First-principles data

Crystal & Space group & Functional & Remark & Magnetic moment [μB/formula unit] \\
\hline
tetragonal AgGaGeSe$_{4}$ & No. 82 & r2SCAN+rVV10 & - & 0.00 \\
cubic CoCu & No. 221 & PBEsol & another spin order may be lower & 1.45 \\
tetragonal CoAu$_{3}$ & No. 123 & PBEsol & not the ground state & 1.81 \\
Zn4B6O12S & I-43m & r²SCAN & - & 0.00 \\
rhombohedral RhCo & No. 166 & PBEsol & another spin order may be lower & 2.05 \\
Sc4TiZn5 & P4/mmm & r²SCAN & - & 0.00 \\
monoclinic Sr$_{2}$BiRhO$_{6}$ & No. 12 & r²SCAN & - & 0.00 \\
Hg2SCN & Cm & r2SCAN+D4 & - & 0.00 \\
monoclinic Pt$_{2}$Fe$_{3}$Si$_{2}$ & No. 12 & r²SCAN & another spin order may be lower & 7.87 \\
rhombohedral Ca$_{2}$C$_{6}$P & No. 166 & r2SCAN+rVV10 & - & 0.00 \\
UIrPt4 & F-43m & r²SCAN & - & 0.23 \\
cubic MnPtAgGa & No. 216 & LDA & another spin order may be lower & 3.66 \\